Within HSE06, hydrogen in an interstitial position in ordered ZnTe₀.₁₂₅Se₀.₈₇₅ (F4̄3m) is found to have an ε(1+/1-) − E_v of 1.43 eV and an E_c − ε(1+/1-) of 0.65 eV.

A substitutional beryllium dopant next to a substitutional nitrogen dopant in C (carbon) (Fd3̄m) was studied in r2SCAN, where its ε(1+/0) − E_v equals -0.08 eV and its ε(0/1-) − E_v equals 0.88 eV.

Within HSE06, a zinc-on-gallium antisite defect in AgGaTe₃Zn (Cm) is found to have an ε(0/1-) − E_v of 0.03 eV and an E_c − ε(0/1-) of 0.94 eV.

A vacant silver site in AgO₂Pt (P2/m) (Wyckoff 1c, x = 0, y = 0, z = 0.5) was studied in r2SCAN with HSE06 band edges (remark: further charges may be stable), where its ε(0/1-) − E_v equals 0.29 eV and its E_c − ε(0/1-) equals 1.37 eV.

Within DD-RSH-CAM, interstitial H in NaPO3NH3 (P63) is found to have an ε(1+/1-) − E_v of 6.32 eV and an E_c − ε(1+/1-) of 3.67 eV.

Lithium at the magnesium position in forsterite (dimagnesium silicate) (4a position with (x, y, z) = (0, 0, 0)) was studied in HSE06 (remark: further charges may be stable), where its ε(0/1-) − E_v equals 0.87 eV and its E_c − ε(0/1-) equals 5.83 eV.

Ti on Hf's site next to a vacancy of Hf in monoclinic HfO2 (P21/c) was studied in PBE0 (remark: the host may rearrange around Ti_Hf–v_Hf(-2); Ti_Hf–v_Hf(-4) may not be converged; Ti_Hf–v_Hf can rearrange into a lower defect), where its ε(2-/4-) − E_v equals 2.44 eV.

Within HSE06, magnesium at the aluminum position in ordered Ga₀.₈Al₀.₂Sb (R3m) is found to have an ε(0/1-) − E_v of 0.02 eV and an E_c − ε(0/1-) of 0.94 eV.